cubic OsAl intermetallic in Pm3̄m
functional: PET-OMAD-S (machine-learned potential)
coefficient of linear expansion at room temperature averaged over the three principal axes: 7.359 ×10⁻⁶ K⁻¹
Grüneisen parameter at room temperature: 1.902
Cp at room temperature: 44.90 J/(mol K)
entropy at 298.15 K: 55.04 J/(mol K)